Simulation summary

According to r2SCAN, antiperovskite Sm3SnC has a volume of 25.3 Å³ per atom. At the r2SCAN+U level, LiNiCoO4 [P4122, no. 91] shows a volume of 9.0 Å³ per atom. At the PBEsol level, Rb2SnBr3I3 [Fmm2, no. 42] shows a volume of 38.0 Å³ per atom. According to PBEsol, CdPb3 [Pm-3m, no. 221] has a volume of 28.2 Å³ per atom. At the r2SCAN level, NaInBi2 [P4/mmm] shows a volume of 28.9 Å³ per atom. According to PBE+D3(BJ), MgZnSe2 [P-4m2, no. 115] has a volume of 25.0 Å³ per atom. According to r2SCAN+rVV10, RbFe2Br2F5 [I4/mmm, no. 139] has a volume of 18.1 Å³ per atom. According to PBE, EuCo2P2 [I4/mmm, no. 139] has a volume of 15.4 Å³ per atom.